Calculated properties

* SrNiPtAl₅ in Imm2, orthorhombic: DFT (r2SCAN) mean Sr Bader volume 18.8 Å³, mean Ni Bader volume 30.4 Å³, mean Pt Bader volume 38.4 Å³, mean Al Bader volume 11.6 Å³
* AuSn₃As in C2/m, monoclinic: r²SCAN+rVV10 mean Au Bader volume 26.6 Å³, mean Sn Bader volume 26.1 Å³, mean As Bader volume 33.5 Å³
* TaV₂Ga in P4/mmm, tetragonal: DFT (r2SCAN) mean Ta Bader volume 18.4 Å³, mean V Bader volume 12.5 Å³, mean Ga Bader volume 17.5 Å³
* LaMo2O7F in P2/c: DFT (r2SCAN) mean La Bader volume 18.7 Å³, mean Mo Bader volume 9.8 Å³, mean O Bader volume 16.4 Å³, mean F Bader volume 18.5 Å³
* LaNiCuIn2 in P4/nmm: DFT (r2SCAN) mean La Bader volume 23.4 Å³, mean Ni Bader volume 18.4 Å³, mean Cu Bader volume 17.8 Å³, mean In Bader volume 22.8 Å³
* VIr₂Pd in Amm2, orthorhombic: DFT (r2SCAN) mean V Bader volume 8.8 Å³, mean Ir Bader volume 16.3 Å³, mean Pd Bader volume 14.3 Å³
* Ag5Te2Se2 in C2/m: r²SCAN+rVV10 mean Ag Bader volume 19.8 Å³, mean Te Bader volume 30.7 Å³, mean Se Bader volume 27.4 Å³
* SrMgPt₂Al₂ in P3̄m1, trigonal: DFT (r2SCAN) mean Sr Bader volume 20.0 Å³, mean Mg Bader volume 5.5 Å³, mean Pt Bader volume 37.9 Å³, mean Al Bader volume 10.6 Å³